r2SCAN+U predicts that CdFe₄V₂O₁₂ in #194 has a bulk elastic modulus of 146 GPa. PET-OMat-S (machine-learned potential) predicts that Lu₁₀CuAu in #139 has a bulk elastic modulus of 49 GPa. PET-OMAD-S (machine-learned potential) gives PbSnSTe in #11 a bulk elastic modulus of 46 GPa. r2SCAN predicts that Sr₆Ni₃O₁₁ in #71 has a bulk elastic modulus of 120 GPa. r2SCAN gives CsAuGe₂Cl₆ in #205 a bulk elastic modulus of 9 GPa. r2SCAN predicts that Y₃PtAu₂ in #123 has a bulk elastic modulus of 102 GPa. PET-OMAD-S (machine-learned potential) gives Mg₂Pd₃Sn in #164 a bulk elastic modulus of 111 GPa. r2SCAN predicts that YCo₅P₂ in #71 has a bulk elastic modulus of 172 GPa. PET-OMAD-S (machine-learned potential) gives HfNb3CN3 in Pm-3m a bulk elastic modulus of 279 GPa. r2SCAN predicts that CaMg₃Cu₈ in #160 has a bulk elastic modulus of 94 GPa. r2SCAN gives YNiGe in #62 a bulk elastic modulus of 112 GPa. r2SCAN gives Mg2MnSnO6 in R3 a bulk elastic modulus of 169 GPa. PBEsol gives V₂In in #139 a bulk elastic modulus of 147 GPa. PET-OMat-S (machine-learned potential) predicts that Pt₈AgAu in #10 has a bulk elastic modulus of 213 GPa. r2SCAN+rVV10 gives lithium tellurite (Li₂TeO₃) in #15 a bulk elastic modulus of 27 GPa. r2SCANh gives zinc blende gallium(III) antimonide in #216 a bulk elastic modulus of 56 GPa. Experiment gives it a bulk modulus of 56.9 GPa (zincblende, elastic constants). PBEsol predicts that HfZrMoGa in P4mm has a bulk elastic modulus of 141 GPa. PET-OMAD-S (machine-learned potential) gives ordered Hf₀.₅Ti₀.₅WO₄ in #44 a bulk elastic modulus of 243 GPa. r2SCAN+U predicts that Sr₃Co₂TiO₉ in #5 has a bulk elastic modulus of 135 GPa. r2SCAN predicts that nickel(II) niobate (NiNb₂O₆) in #60 has a bulk elastic modulus of 167 GPa. r2SCAN gives SrAg₂BSe₄ in #23 a bulk elastic modulus of 56 GPa. r2SCAN+U gives Fe₇(BF₄)F₂₀ in #1 a bulk elastic modulus of 25 GPa. r2SCAN+rVV10 predicts that vacancy-ordered double perovskite rubidium hexachlorotitanate(IV) has a bulk elastic modulus of 19 GPa. r2SCAN+U predicts that In2V2O7 in Cm has a bulk elastic modulus of 133 GPa.